C<sub>14</sub>H<sub>8</sub>N<sub>2</sub>O<sub>2</sub> (space group P2<sub>1</sub>/c, #14) / r2SCAN+rVV10 / shortest C–H distance 1.08 Å / shortest C–N distance 1.30 Å / shortest C–O distance 1.36 Å
SnNb<sub>3</sub>S<sub>6</sub> (space group P6<sub>3</sub>22, #182) / r2SCAN+SOC (remark: The undoped crystal's own electrons and holes change the coefficient by 10 μV/K or more up to 10²¹ per cm³ at 300 K, up to 10²¹ at 600 K and up to 10²¹ at 900 K, and the second set's often at heavier doping and lower temperature too. Those values hang on the overlap, and on giving electrons and holes the same relaxation time. r2SCAN can close a real gap. HSE06 gives these bands no gap) / intrinsic electron or hole concentration at room temperature 3e+21 cm^-3 / intrinsic electron or hole concentration at 600 K 3e+21 cm^-3 / intrinsic electron or hole concentration at 900 K 3e+21 cm^-3
CoNi3Ge4 (space group Pm) / r²SCAN / G-modulus 74 GPa / Young's modulus 191 GPa
Y<sub>2</sub>BiSb (space group R-3m, #166), (0001) facet, terminated by half a layer of Bi over Y / r2SCAN+rVV10 / outward displacement of the outermost Bi atoms relative to the slab centre 0.05 Å
YInS<sub>3</sub> (space group R-3, #148) / r²SCAN / hull distance 47 meV atom⁻¹ / E<sub>coh</sub> 4.62 eV per atom / crystallographic density D<sub>x</sub> 4.18 g/cm³
Ti<sub>6</sub>Ga<sub>2</sub>Ge<sub>4</sub>C<sub>3</sub> (space group C2/c, #15) / r²SCAN / mean atomic volume 14.6 Å³ per atom
TiFeNiIr (space group Pmmm, #47) / r²SCAN / elastic tensor component C<sub>44</sub> 119 GPa / elastic tensor component C<sub>55</sub> 127 GPa / elastic tensor component C<sub>66</sub> 132 GPa
FeB-type EuCu / r²SCAN / density of states at the Fermi level 0.63 per eV per atom
Ba2(O2)F2 (space group C2/m) / r²SCAN / magnitude of the O quadrupole coupling constant 17.9 MHz / highest ν<sub>NQR</sub>(O) 5.38 MHz / V<sub>zz</sub>(F) 0.54 ×10²¹ V/m² / quadrupole asymmetry parameter for fluorine 0.01
Nb<sub>8</sub>In (space group I4/mmm, #139) / r²SCAN / calculated band gap 0.00 eV
filled skutterudite BaOs<sub>4</sub>Sb<sub>12</sub> / r²SCAN / calculated band gap in the presence of spin-orbit coupling 0.00 eV; vs measured: band gap = 0 eV (filled skutterudite, a metal, no gap)
La<sub>4</sub>O<sub>4</sub>Se<sub>3</sub> (space group Amm2, #38), n-type conduction / r2SCAN+SOC / maximum power factor divided by relaxation time at room temperature with a Seebeck coefficient magnitude of at least 100 μV/K 16 ×10¹⁰ W/(m K² s)
La8IrGa2 (space group C2/m) / r²SCAN / density of states at the Fermi energy including spin-orbit interaction 0.84 per eV per atom
Pt5Ni2 (space group I4/mmm), +1% uniaxial strain along [110] / HISS (remark: doubtful: the cells may be in different spin or electronic states, so their differences needn't come from the stated change) / magnetic moment 0.59 Bohr magnetons per atom
Rb<sub>3</sub>Hg<sub>2</sub>Br<sub>5</sub>Cl<sub>2</sub> (space group I4/mmm, #139) / r2SCAN+rVV10 / hull distance 55 meV atom⁻¹ / E<sub>coh</sub> 2.50 eV per atom / crystallographic density D<sub>x</sub> 4.56 g/cm³ / ΔH<sub>f</sub> (incl. SOC) -1.332 eV per atom
Zr<sub>2</sub>GeSb (space group R-3m, #166) / r²SCAN / V<sub>zz</sub>(Zr) -0.09 ×10²¹ V/m² / quadrupole asymmetry parameter for zirconium 0.00 / magnitude of the Zr quadrupole coupling constant 0.369 MHz / highest ν<sub>NQR</sub>(Zr) 0.111 MHz / V<sub>zz</sub>(Ge) 0.29 ×10²¹ V/m² / quadrupole asymmetry parameter for germanium 0.00
BaMgPt<sub>2</sub>In (space group I-4m2, #119), Cd<sub>In</sub>, 1 out of 5 / GGA-PBEsol / ΔE<sub>sub</sub> 0.41 eV
CaCoNb<sub>2</sub>N<sub>4</sub> (space group Cmcm, #63) / r²SCAN / ω<sub>p</sub> 1.22 eV / v<sub>F</sub>,rms 2.48 ×10⁵ m/s / ρ·λ 89.6 ×10⁻¹⁶ Ω m² / ω<sub>p</sub>,min 0.57 eV / maximum Drude plasma frequency 1.90 eV / ρ<sub>0λ</sub> along the best axis 39.2 ×10⁻¹⁶ Ω m²
MgNi<sub>3</sub>Ga<sub>2</sub> (space group P6<sub>3</sub>/mmc, #194) / r²SCAN / V<sub>zz</sub>(Mg) -0.64 ×10²¹ V/m² / quadrupole asymmetry parameter for magnesium 0.00 / magnitude of the Mg quadrupole coupling constant 3.09 MHz / highest ν<sub>NQR</sub>(Mg) 0.926 MHz / V<sub>zz</sub>(Ga) 7.03 ×10²¹ V/m² / quadrupole asymmetry parameter for gallium 0.00
niobium dioxide (space group C2/m, #12), for T = 600 K / r²SCAN / a-axis lattice thermal conductivity of a single 100 nm grain 3.5 W/m-K / κ<sub>L</sub> ∥ b (within one 100 nm grain) 4.8 W/m-K / κ<sub>L</sub> ∥ c (within one 100 nm grain) 3.1 W/m-K
ilmenite-type potassium metaantimonate / r²SCAN / static ε<sub>r</sub> 7.1
C<sub>9</sub>H<sub>11</sub>ClN<sub>2</sub>O (space group P-1, #2) / rVV10 (remark: doubtful) / electron effective mass 5.06 m0
β-strontium aluminate (space group P6<sub>3</sub>, #173), Pm<sub>Sr</sub>, Wyck. 2b, frac. coords. 1/3 2/3 0.48 / r2SCAN with HSE06 band edges (remark: further charges may be stable) / ZPL (h⁺ capture at q = 0) 5.27 eV / reorganization energy for hole capture by the q = 0 defect 1.18 eV / average vibrational quantum for hole capture by a center of charge 0 58 meV / lower limit on the Huang–Rhys factor for hole capture by a center of charge 0 20.6 / classical NMP hole-capture barrier (initial charge state 0) 3.53 eV / peak emission energy E<sub>em</sub> for hole capture at charge 0 (if radiative) 4.09 eV
CuAl0.5In0.5Se2 (space group I-42d), random alloy / r²SCAN / ΔH<sub>f</sub> -0.65 eV per atom